Simulation summary

Compound	Symmetry	Method	Cell volume [Å³]	Number of formula units Z	Volume per atom [Å³]
Rb$_2$HgSe	No. 225	SevenNet-0 (machine-learned potential)	583.3	4	36.46